## Ta₂CdC (tantalum cadmium carbide) [#164], (0001)-oriented surface, slab: large
DFT-r2SCAN results
ΔE_ads(CO) at the r²SCAN level: -0.06 eV